{"compound": "CuAgAu2", "space_group": "P4/mmm", "method": "PBEsol + SOC", "phonon energy at which the cumulative resistivity at 77 K reaches 50% of its total [meV]": 9.9}
{"compound": "Nb6AlTe", "space_group": "Pm-3", "method": "PBEsol + SOC", "phonon energy at which the cumulative resistivity at 77 K reaches 50% of its total [meV]": 17}
{"compound": "MgZrNi4", "space_group": "F-43m", "method": "DFT-r2SCAN", "phonon energy at which the cumulative resistivity at 77 K reaches 50% of its total [meV]": 15}
{"compound": "L12 LaTl3", "space_group": "Pm-3m", "method": "DFT-r2SCAN", "phonon energy at which the cumulative resistivity at 77 K reaches 50% of its total [meV]": 6.6}